MgTiZn2 intermetallic (Fm-3m)
functional: DFT-PBEsol
unit cell volume (Z = 4): 249.8 Å³

gold aluminum sulfide (AuAlS2) (P42/m)
functional: MACE-MPA-0 (machine-learned potential)
volume of the unit cell: 222.9 Å³
number of formula units Z: 2

HfZn intermetallic (Pm-3m)
functional: DFT (r2SCAN)
cell volume V (2 atoms): 35.14 Å³

B2KLiO4 (I-4)
functional: SOGGA
unit-cell volume: 144.1 Å³
number of atoms in the cell: 16
volume per atom: 9.006 Å³

CdCoO6Te (P-31c)
functional: r2SCAN+U
volume of the conventional unit cell (18 atoms): 211.1 Å³

Co3Ge2Si (P1)
functional: DFT (r2SCAN)
cell volume V: 276.0 Å³
number of formula units Z: 4

fluorite-type F2Mg
functional: SevenNet-0 (machine-learned potential)
unit cell volume: 125.9 Å³
number of atoms in the cell: 12

copper niobium oxide (Cu3Nb2O8) (P-1)
functional: r2SCAN+rVV10
cell volume V: 147.3 Å³
number of atoms in the cell: 13
volume per atom: 11.33 Å³

molybdenum hafnium carbide (Mo2Hf2C3) (R3m)
functional: SG4
volume of the conventional unit cell (hexagonal axes): 260.4 Å³
number of atoms in the cell: 21

GeSiCSn (P3m1)
functional: DFT-PBEsol
cell volume V: 219.0 Å³
number of atoms in the cell: 12

RuCuGa2 (P4/mmm)
functional: DFT-PBEsol
unit cell volume (Z = 1): 53.19 Å³
volume per atom: 13.30 Å³

lithium silver oxide (LiAgO) (F-43m)
functional: DFT (r2SCAN)
volume of the conventional unit cell (Z = 4): 152.6 Å³
volume per atom: 12.71 Å³

K2SSb2Se3 (P1)
functional: DFT-PBEsol
conventional cell volume (8 atoms): 249.9 Å³
volume per atom: 31.23 Å³

aluminum nitride (AlN) (P63/mmc)
functional: rev-vdW-DF2
volume of the conventional unit cell: 61.83 Å³
number of atoms in the cell: 4

PdAl3 (P21/m)
functional: EAM (force field)
remark: doubtful: it relaxed to a cell whose proportions differ from the given one's by over 8%
cell volume V: 128.6 Å³
number of atoms in the cell: 8
volume per atom: 16.08 Å³

Li3Ho2ErSe6 (C2/m)
functional: DFT (r2SCAN)
volume of the unit cell: 546.7 Å³
number of formula units Z: 2